At the r2SCAN shifted to the HSE06 gap + spin-orbit coupling level, BiSAt (P21/m) shows a calculated onset above band gap of 0.32 eV, an onset of direct absorption at 10 per μm of 1.19 eV, a direct absorption at 589 nm of 22 per μm and an efficiency of an ideal solar cell 0.5 μm thick by direct absorption of 11.1 %. According to r2SCAN+U+rVV10 shifted to the HSE06 gap, MnCs2Br4Cl2 (I4/mmm, tetragonal) has a calculated onset above band gap of 0.20 eV, an onset of direct absorption at 10 per μm of 1.86 eV, a direct absorption at 589 nm of 33 per μm and an efficiency of an ideal solar cell 0.5 μm thick by direct absorption of 26.3 %. At the r2SCAN shifted to the HSE06 gap level, K2Mg3SiP4 (C222) shows a calculated onset above band gap of 0.70 eV, an onset of direct absorption at 10 per μm of 2.87 eV, a direct absorption at 589 nm of 0.00 per μm and an efficiency of an ideal solar cell 0.5 μm thick by direct absorption of 7.1 %. According to r2SCAN shifted to the HSE06 gap, NpBeBaS4 (P21/m, monoclinic) has a calculated onset above band gap of 0.02 eV, an onset of direct absorption at 10 per μm of 1.65 eV, a direct absorption at 589 nm of 9.7 per μm and an efficiency of an ideal solar cell 0.5 μm thick by direct absorption of 32.8 %. According to r2SCAN+rVV10 shifted to the HSE06 gap, C17H11Cl2N3O (P-1) has a calculated onset above band gap of 0.08 eV, an onset of direct absorption at 10 per μm of 3.19 eV, a direct absorption at 589 nm of 0.00 per μm and an efficiency of an ideal solar cell 0.5 μm thick by direct absorption of 2.8 %. According to r2SCAN+U+rVV10 shifted to the HSE06 gap, MnYCl6 (C2, monoclinic) has a calculated onset above band gap of 0.18 eV, an onset of direct absorption at 10 per μm of 2.59 eV, a direct absorption at 589 nm of 0.00 per μm and an efficiency of an ideal solar cell 0.5 μm thick by direct absorption of 18.3 %. According to r2SCAN+rVV10 shifted to the HSE06 gap, In2Ca2S5 (P-3m1, trigonal) has a calculated onset above band gap of 0.58 eV, an onset of direct absorption at 10 per μm of 3.77 eV, a direct absorption at 589 nm of 0.41 per μm and an efficiency of an ideal solar cell 0.5 μm thick by direct absorption of 16.4 %. At the r2SCAN+rVV10 shifted to the HSE06 gap level, Au2ZnBr4 (I-42m, tetragonal) shows a calculated onset above band gap of 0.02 eV, an onset of direct absorption at 10 per μm of 3.63 eV, a direct absorption at 589 nm of 3.0 per μm and an efficiency of an ideal solar cell 0.5 μm thick by direct absorption of 23.7 %.